Computed values

* triclinic Ag6Mo10O33 (P-1), H interstitial defect, in equilibrium with the competing phases the host would decompose into: r²SCAN with HSE06 band edges (remark: further charges may be stable) defect formation energy E^f for a mid-gap Fermi level 0.22 eV
* orthorhombic RbLuCoO3 (Cmcm): HSE06 hybrid DFT calculated direct band gap 3.58 eV
* orthorhombic Sr4Pt3Ga (Pmm2): r2SCAN meta-GGA elastic tensor component C44 20.6 GPa, elastic tensor component C55 25.0 GPa, elastic tensor component C66 24.5 GPa
* Pt4Ag5 (I4/mmm), neutral Pt vacancy, 27-atom cell, Ag-rich: DFT (PBEsol) defect formation enthalpy ΔHf 1.08 eV
* NaTl-type LiZn (Fd-3m): r2SCAN meta-GGA density ρ 4.23 g/cm^3, signed distance to the hull of all other phases (positive above) -22 meV atom⁻¹, cohesive energy (E_coh) 1.73 eV atom⁻¹, DOS at the Fermi level 0.29 per eV per atom
* monoclinic KCeSiS4 (P2_1): r²SCAN+rVV10 bandgap pressure coefficient αP -1.7 meV/GPa, calculated volumetric deformation potential of the energy gap 0.04 eV, calculated change in the smallest direct energy gap per unit volumetric strain 0.02 eV, fractional change in magnetic moment per fractional change in volume 0.06, bulk modulus (K) 25.3 GPa
* RhSbSe (P213): r2SCAN meta-GGA shear modulus G 75.1 GPa, elastic modulus 187 GPa, ν 0.25, density ρ 8.36 g/cm^3, bulk modulus (K) 122 GPa, AU 0.18; vs lab value: density = 8.56 g/cm³ (pyrite type, 298 K, ordered, X-ray density)
* tetragonal Nb2CoRh (P4/mmm): r2SCAN meta-GGA unscreened intraband plasma energy 5.66 eV, smallest eigenvalue of the unscreened plasma frequency tensor 4.27 eV, lowest bulk plasmon energy 9.78 eV, localized surface plasmon resonance quality factor −ε1/ε2 at 633 nm 0.16, fraction of incident sunlight absorbed by an opaque specimen 35 %, T_vis of a 10 nm film 16 %